Calculated properties

When a substitutional Sb impurity at the Te site in CuZn2AlTe4 (copper zinc aluminum telluride) (Pnma) is calculated with the study of a defect (r2SCAN+rVV10, against HSE06's band edges, with one trapped carrier's self-interaction removed), the energy of formation of the defect with the Fermi energy at the gap centre, in the growth limit that favours it is 0.47 eV and the acceptor PL peak energy is 1.69 eV. When interstitial H in K3AsSe4 (R3c) is calculated with the study of a defect (r2SCAN+rVV10, against HSE06's band edges), the energy of formation of the defect with the Fermi energy at the gap centre, in the growth limit that favours it is 1.38 eV. We ran the study of a defect (r2SCAN+rVV10, against HSE06's band edges) on a substitutional N impurity at the O site in K2BeO2 (potassium beryllium oxide) (P21/c) and found that its energy of formation of the defect with the Fermi energy at the gap centre, in the growth limit that favours it is 2.60 eV. We ran the study of a defect (r2SCAN+rVV10, against HSE06's band edges) on a substitutional Sb impurity at the Te site in K2Be3Te4 (potassium beryllium telluride) (C222) and found that its energy of formation of the defect with the Fermi energy at the gap centre, in the growth limit that favours it is 0.57 eV. When interstitial H in CsYHgSe3 (cesium yttrium mercury selenide) (Cmcm) is calculated with the study of a defect (r2SCAN+rVV10, against HSE06's band edges), the energy of formation of the defect with the Fermi energy at the gap centre, in the growth limit that favours it is 1.70 eV and the formation energy of H_i⁺ at the VBM is 0.52 eV. When interstitial H in spinel ZnAl2S4 is calculated with the study of a defect (r2SCAN+rVV10, against HSE06's band edges), the energy of formation of the defect with the Fermi energy at the gap centre, in the growth limit that favours it is 1.83 eV. When a substitutional Se impurity at the Br site in CuBeBr3 (copper beryllium bromide) (C222) is calculated with the study of a defect (r2SCAN+rVV10, against HSE06's band edges), the energy of formation of the defect with the Fermi energy at the gap centre, in the growth limit that favours it is 0.35 eV, the acceptor PL peak energy is 2.05 eV and the classical barrier for nonradiative carrier capture is 3.94 eV. We ran the study of a defect (r2SCAN, against HSE06's band edges) on a substitutional Li impurity at the Mg site in MgBe2P2 (magnesium beryllium phosphide) (P-3m1) and found that its energy of formation of the defect with the Fermi energy at the gap centre, in the growth limit that favours it is -0.29 eV. We ran the study of a defect (r2SCAN+rVV10, against HSE06's band edges) on a substitutional P impurity at the S site in Cs2TiS3 (cesium titanium sulfide) (Cmcm) and found that its energy of formation of the defect with the Fermi energy at the gap centre, in the growth limit that favours it is 1.08 eV. When a substitutional N impurity at the O site in B4CO4 (I-4) is calculated with the study of a defect (r2SCAN, against HSE06's band edges), the energy of formation of the defect with the Fermi energy at the gap centre, in the growth limit that favours it is 1.11 eV. When interstitial Ag in zinc-blende InP (F-43m) is calculated with the study of a defect (r2SCAN, against HSE06's band edges), the energy of formation of the defect with the Fermi energy at the gap centre, in the growth limit that favours it is 1.26 eV. When interstitial H in CuCl (copper chloride) (Pa-3) is calculated with the study of a defect (r2SCAN, against HSE06's band edges), the energy of formation of the defect with the Fermi energy at the gap centre, in the growth limit that favours it is 1.45 eV. We ran the study of a defect (r2SCAN, against HSE06's band edges, with one trapped carrier's self-interaction removed) on a substitutional P impurity at the S site in Cu2ZnSiS4 (Pnma) and found that its energy of formation of the defect with the Fermi energy at the gap centre, in the growth limit that favours it is 0.44 eV.